{"compound": "TiHf2S6", "space_group": "C2/m, No. 12", "system": "at 300 K", "method": "r2SCAN+rVV10", "upper cut-off frequency enclosing 50% of the integrated spectral thermal conductivity κ(ω) [cm^-1]": 35, "upper cut-off frequency enclosing 90% of the integrated spectral thermal conductivity κ(ω) [cm^-1]": 116}
{"compound": "Al3RhHf2", "space_group": "R-3m, No. 166", "method": "WC", "D(E) averaged from about 0.4 eV below to about 0.4 eV above EF [states/eV per atom]": 0.767}
{"compound": "Pt12RhMn3", "space_group": "P4/mmm, No. 123", "method": "r²SCAN", "Mn-projected spin moment magnitude from a calculation with spin-orbit coupling [μB]": 4.07, "Rh-projected spin moment magnitude from a calculation with spin-orbit coupling [μB]": 0.84, "total spin moment (SOC included) [μB per formula unit]": 1.70}
{"compound": "Sr3Ge2B6O16", "space_group": "P-1, No. 2", "method": "r²SCAN", "shear modulus μ [GPa]": 51, "modulus of elasticity [GPa]": 129}
{"compound": "Al3Cu4Ti", "space_group": "I4/mmm, No. 139", "method": "PBEsol", "D(E) averaged from about 0.2 eV below to about 0.2 eV above EF [states/eV per atom]": 0.549}
{"compound": "Sn2RuCa2", "space_group": "C2/m, No. 12", "method": "r²SCAN", "atomic volume [Å^3/atom]": 26}
{"compound": "CaAgCuSi2", "space_group": "I-4m2", "method": "LDA", "minimum optical phonon frequency ω_min at the Γ point (imaginary modes negative) [cm^-1]": 104.0}
{"compound": "LaCaN", "space_group": "P3m1, No. 156", "method": "r2SCAN+rVV10", "cohesive energy Ec [eV/atom]": 4.70, "crystal density [g/cm^3]": 3.75}
{"compound": "AlB2-type TiB2", "space_group": "P6/mmm", "method": "r²SCAN", "PDOS(EF) of titanium 3d orbitals per eV per atom of Ti": 0.30, "PDOS(EF) of boron 2p orbitals per eV per atom of B": 0.031}
{"compound": "orthorhombic Ti3B4(001)/fcc Cu(100) junction, coincidence cell 4", "method": "r2SCAN+rVV10", "ideal work of separation [J m-2]": 3.20, "shortest film–substrate distance [Å]": 2.25, "contact potential difference [eV]": -0.887}
{"compound": "BiAl5Ba5", "space_group": "P-6m2, No. 187", "method": "r²SCAN", "plasma frequency ωp [eV]": 0.87, "rms Fermi velocity ⟨v_F²⟩^(1/2) [×10⁵ m/s]": 2.37, "product of electrical resistivity ρ and carrier mean free path λ [×10⁻¹⁶ Ω m²]": 161, "minimum plasma frequency [eV]": 0.78, "maximum plasma frequency [eV]": 0.92, "best-axis ρλ [×10⁻¹⁶ Ω m²]": 153}
{"compound": "Ca2Sr2Sb2O", "space_group": "I4/mmm, No. 139", "method": "r2SCAN+rVV10", "r.m.s. amplitude of thermal vibration of O along the c-axis at T = 298 K [Å]": 0.129, "u_rms,⊥c(O, 298 K) [Å]": 0.084}